First-principles data

RhLi in Pnma by r2SCAN+rVV10 -> unit-cell volume 216.3 Å³, number of atoms in the cell 16
hexagonal diamond Si in P63/mmc by spline MEAM (force field) -> unit-cell volume 80.05 Å³, number of atoms in the cell 4
hexagonal close-packed Lu by DFT (PBE) -> unit-cell volume 58.40 Å³, number of atoms in the cell 2
antifluorite Rb2Se in Fm-3m by AM05 -> unit-cell volume 521.6 Å³, number of atoms in the cell 12
SrBiO2I in Cmcm by PET-OMat-S+D3(BJ) (machine-learned potential) -> unit-cell volume 455.0 Å³, number of atoms in the cell 20
ordered In$_{0.5}$Ga$_{0.5}$AlSe$_{0.5}$S$_{2.5}$ in Pm by DFT (PBEsol) -> unit-cell volume (10 atoms) 233.9 Å³, volume per atom 23.39 Å³
rock-salt MgS by AM05 -> unit-cell volume (8 atoms) 139.5 Å³
Tl$_2$Zr$_3$C$_2$ in P-3m1 by DFT (r2SCAN) -> unit-cell volume 128.9 Å³, number of formula units Z 1